compound	space group	case	functional	remark	result
CaRhZn	Pnma	(010) slab, 13.1-Å-thick slab	vdW-DF3-opt1	-	electron work function 3.67 eV
Fe<sub>3</sub>CoRh<sub>2</sub>	Cmmm	-	r2SCAN with spin–orbit coupling	-	spin magnetization 2.06 T
PdAg<sub>2</sub>Zn<sub>9</sub>	P-1	-	r2SCAN meta-GGA	-	stiffness coefficient c<sub>24</sub> -3.2 GPa; stiffness coefficient c<sub>25</sub> 2.9 GPa; stiffness coefficient c<sub>26</sub> 3.6 GPa; stiffness coefficient c<sub>34</sub> 5.8 GPa; stiffness coefficient c<sub>35</sub> 5.0 GPa; stiffness coefficient c<sub>36</sub> -0.8 GPa
Sc<sub>4</sub>Co<sub>3</sub>Au	P4/mmm	-	r2SCAN meta-GGA	-	density of states at the Fermi energy including spin-orbit interaction 0.36 per eV per atom
Dy<sub>5</sub>Tc<sub>2</sub>O<sub>12</sub>	C2/m	-	HSE06 hybrid DFT	4f levels left out	theoretical smallest direct gap 1.31 eV
V<sub>4</sub>Mo<sub>3</sub>Fe	P4/mmm	-	r2SCAN meta-GGA	-	V–Fe nearest-neighbor distance 2.59 Å; V–Mo nearest-neighbor distance 2.62 Å
interface between La<sub>2</sub>Ni<sub>3</sub> and β-Ga<sub>2</sub>O<sub>3</sub>(001)	-	-	r2SCAN with HSE06 band edges	this method failed its lab check	n-type Schottky barrier -0.02 eV; p-type Schottky barrier 4.21 eV
Mn<sub>35</sub>Sb<sub>2</sub>O<sub>40</sub>	P-1	-	r2SCAN+U	-	maximum local moment m<sub>max</sub> 4.21 μB; magnetization 0.20 T; ferromagnetic stabilization energy relative to the lowest competing magnetic order -72 meV per magnetic atom
FeGaV<sub>2</sub>O<sub>8</sub>	C2/m	-	r2SCAN+U	-	V/N 11.7 Å³/atom
KErTe<sub>2</sub>	R-3m	(0001) slab, terminated by a half-occupied layer of K, with Te beneath, from the bulk band edges	HSE06 hybrid DFT	4f levels left out	surface ionisation energy 2.07 eV
Ta<sub>6</sub>VMo	I4/mmm	-	r2SCAN meta-GGA	-	enthalpy of formation -0.06 eV atom⁻¹
Ba<sub>2</sub>IrO<sub>4</sub>	I4/mmm	+1.2% [100]/[001] shear strain	GGA-PBEsol	-	frequency of the lowest Γ-point optical mode (negative values denote imaginary frequencies) 94.80 1/cm
perovskite cadmium hafnate	-	-	r2SCAN meta-GGA	-	electron effective mass for density of states calculations 0.34 m0; conduction band effective density of states N<sub>c</sub> at 300 K 5e+18 cm⁻³; ΔE to next CB 2.02 eV; hole effective mass m<sub>p</sub>* 3.6 m0; DOS effective mass m*<sub>DOS</sub> (holes) 7.7 m0; VB effective density of states at 300 K 5.4e+20 cm⁻³
AuSbAs	P3m1	-	HSE06 hybrid DFT	-	frequency of the lowest Γ-point optical mode (negative values denote imaginary frequencies) 92.11 1/cm
AcGaO<sub>3</sub>	Pm-3m	-	r2SCAN shifted to the HSE06 gap	-	static index of refraction (electronic only) 2.04; clamped-ion dielectric permittivity ε(∞) 4.15; RI at 589 nm 2.07; ν<sub>d</sub> 50; photon energy hν at the 1 per micron onset of direct absorption 5.06 eV; theoretical optical absorption onset relative to E<sub>g</sub> 0.12 eV
ilmenite cadmium titanium oxide	R-3	-	r2SCAN meta-GGA	-	electron effective mass for density of states calculations 8.3 m0; conduction band effective density of states N<sub>c</sub> at 300 K 6e+20 cm⁻³; ΔE to next CB 0.41 eV; hole effective mass m<sub>p</sub>* 2.0 m0; DOS effective mass m*<sub>DOS</sub> (holes) 9.6 m0; VB effective density of states at 300 K 7.4e+20 cm⁻³
GaAl3N4	P3m1	-1.2% uniaxial strain along [0001]	GGA-PBEsol	-	frequency of the lowest Γ-point optical mode (negative values denote imaginary frequencies) 131.5 1/cm; orientation-averaged phonon thermal conductivity at 300 K 145.9 W/(m K); lattice thermal conductivity perpendicular to the c axis at 300 K 178.7 W/(m K); κ<sub>ph</sub> ∥ c at 300 K 80.39 W/(m K); Tr(κ<sub>L</sub>)/3 at 300 K with zero isotopic mass variance 151.5 W/(m K)
InGa3N4	P-43m	electrons	r2SCAN with spin–orbit coupling	-	thermoelectric power at 900 K and a carrier density of 1e+18 cm⁻³ -386 μV K⁻¹; thermoelectric power at 900 K and a carrier density of 1e+19 cm⁻³ -200 μV K⁻¹; thermoelectric power at 900 K and a carrier density of 1e+20 cm⁻³ -71 μV K⁻¹
Ti3V2Si3	P63/mcm	-	PBEsol+DMFT at 600 K with a fixed double counting, paramagnetic	-	DMFT spectral gap in the paramagnetic state 0.0 eV; DFT+DMFT mass enhancement factor 1.22; electronic specific heat coefficient γ per formula unit from dynamical mean-field theory 18.6 mJ/(mol K²); DMFT instantaneous local magnetic moment 1.844 μB; DMFT persistent local moment 0.19 μB
glassy Hf<sub>0.89</sub>Si<sub>0.11</sub>O<sub>x</sub>	-	-	r2SCAN+rVV10	a learned potential made the glass	density 8.794 g/cm³; elastic modulus 146.527 GPa; mean number of nearest neighbours around a cation 6.185; average bond length 2.074 Å; energy of formation ΔE<sub>f</sub> -3.644 eV atom⁻¹
rocksalt scandium monoantimonide	Fm-3m	hole-type charge carriers	r2SCAN with spin–orbit coupling	The undoped crystal's own electrons and holes change the coefficient by 10 μV/K or more up to 10²¹ per cm³ at 300 K, up to 10²¹ at 600 K and up to 10²¹ at 900 K, and the second set's often at heavier doping and lower temperature too. Those values, of which some even have their sign reversed, hang on the overlap, and on giving electrons and holes the same relaxation time. r2SCAN can close a real gap. HSE06 gives these bands no gap	thermoelectric power at 900 K and a carrier density of 1e+18 cm⁻³ -14 μV K⁻¹; thermoelectric power at 900 K and a carrier density of 1e+19 cm⁻³ -13 μV K⁻¹; thermoelectric power at 900 K and a carrier density of 1e+20 cm⁻³ -13 μV K⁻¹; thermoelectric power at 900 K and a carrier density of 1e+21 cm⁻³ -1 μV K⁻¹
RbCeNiSe<sub>3</sub>	Cmcm	-	r2SCAN+rVV10	-	net magnetic moment μ 0.00 Bohr magnetons per atom
Pd2AuInSn	P3m1	-	HSE06 hybrid DFT	-	density of electronic states g(E) within roughly 0.2 eV on either side of the Fermi level 0.321 states/eV per atom
KNa<sub>2</sub>Sb	Fm-3m	(111) slab	r2SCAN meta-GGA	-	γ<sub>surf</sub> 0.33 J m-2
SrLaAgGe	F-43m	-	MACE-MPA-0 (machine-learned potential)	-	frequency of the lowest Γ-point optical mode (negative values denote imaginary frequencies) 67.90 1/cm
MgGe<sub>2</sub>S<sub>2</sub>Se	Immm	-	GGA-PBEsol	-	frequency of the lowest Γ-point optical mode (negative values denote imaginary frequencies) -92.21 1/cm
lutetium orthosilicate	I4<sub>1</sub>/amd	-	GGA-PBEsol	-	enthalpy of formation -3.27 eV atom⁻¹
Ti<sub>8</sub>Sn	I4/mmm	-	r2SCAN meta-GGA	-	closest Ti–Ti contact distance 2.82 Å; Ti–Sn nearest-neighbor distance 2.94 Å
NiPt<sub>2</sub>O<sub>2</sub>(AsO<sub>4</sub>)	C2/c	-	r2SCAN+U	-	elastic shear modulus 79.9 GPa; Young's modulus E 206 GPa; Poisson's ratio 0.29; density 9.01 g/cm³; bulk modulus B 164 GPa; universal anisotropy index A^U 1.1
Co<sub>2</sub>MnSi(110) grown on tetragonal BaTiO<sub>3</sub>(110)	-	-	r2SCAN+rVV10	-	shortest nearest-neighbour distance across the interface 1.87 Å; interface dipole Δ 1.05 eV
rutile (titania)	-	Ag<sub>Ti</sub> center, at the allowed chemical potentials that minimize its formation energy	r2SCAN with HSE06 band edges	-	formation energy at the VBM for charge state -1 4.64 eV; formation energy at the VBM for charge state -2 6.08 eV; formation energy at the VBM for charge state -3 7.94 eV
RbBa<sub>5</sub>Nb<sub>2</sub>Te<sub>10</sub>	I422	u: 5.4, double counting: fixed, bands: pbesol, kelvin: 600	PBEsol+DMFT at 600 K with U = 5.4 eV and a fixed double counting, paramagnetic	-	DMFT spectral gap in the paramagnetic state 0.0 eV; DFT+DMFT mass enhancement factor 1.39; electronic specific heat coefficient γ per formula unit from dynamical mean-field theory 42.8 mJ/(mol K²); largest dynamically screened local magnetic moment along a single axis in the paramagnetic phase (DMFT) 0.48 μB; largest DMFT instantaneous local moment m<sub>inst</sub> along the spin quantisation axis 1.80 μB